Calculated properties

Q: What does r²SCANh give for Zn2PN3 in Cmc21?
A: The atomic volume is 10.4 Å^3/atom.

Q: What does r²SCAN give for Ca7NbSi2N9 in P21/m, monoclinic?
A: The atomic volume is 14.0 Å^3/atom.